1. MoVS3Se in P3m1: optB88-vdW net magnetic moment μ 0.11 μB per atom
2. LaCu2Al4Si in Pmm2, No. 25: r²SCAN net magnetic moment μ 0.00 μB per atom
3. CoAu4Cu3 in Pmmm, No. 47: r²SCAN net magnetic moment μ 0.26 μB per atom
4. KCaBrCl4 in Pnma: HSEsol net magnetic moment μ 0.00 μB per atom